{"compound": "trigonal Ti2Sn2S7Se", "space_group": "P3m1", "method": "PET-OMAD-S+D3(BJ) (machine-learned potential)", "volume of the unit cell (12 atoms) [Å³]": 233.6}
{"compound": "IrSiGe", "space_group": "Pmn21", "method": "GGA-PBEsol", "volume of the unit cell [Å³]": 96.81, "number of formula units Z": 2}
{"compound": "cubic CaMg3O4", "space_group": "Pm-3m", "method": "GGA-PBEsol", "volume of the unit cell (Z = 1) [Å³]": 85.23, "volume per atom [Å³]": 10.65}
{"compound": "cubic Ag6(SO4)(SeO4)F2", "space_group": "F-43m", "method": "r2SCAN+rVV10", "volume of the unit cell (72 atoms) [Å³]": 1011}
{"compound": "cubic YCd5", "space_group": "F-43m", "method": "GGA-PBEsol", "volume of the unit cell (24 atoms) [Å³]": 538.2}
{"compound": "cubic LaC", "space_group": "I-43m", "method": "GGA-PBEsol", "volume of the unit cell [Å³]": 455.7, "number of formula units Z": 8}
{"compound": "monoclinic CrTi2O5", "space_group": "C2/c", "method": "HSE", "volume of the unit cell [Å³]": 333.4, "number of atoms in the cell": 32}
{"compound": "monoclinic MnPtCo2Ni4B8", "space_group": "Cm", "method": "MACE-MPA-0 (machine-learned potential)", "volume of the unit cell (32 atoms) [Å³]": 265.7}
{"compound": "monoclinic Rb2Hg2PtBr8", "space_group": "C2/m", "method": "r2SCAN+rVV10", "volume of the unit cell (Z = 2) [Å³]": 811.2}
{"compound": "rhombohedral SbI3", "space_group": "R-3", "method": "r2SCAN+rVV10", "volume of the unit cell (hexagonal axes) [Å³]": 987.6, "number of atoms in the cell": 24}
{"compound": "rhombohedral CsK2InCl6", "space_group": "R-3", "method": "HSE", "volume of the unit cell (hexagonal axes, Z = 3) [Å³]": 1057}
{"compound": "trigonal TlGeSbBr6", "space_group": "P312", "method": "HSE", "volume of the unit cell (9 atoms) [Å³]": 337.3, "volume per atom [Å³]": 37.48}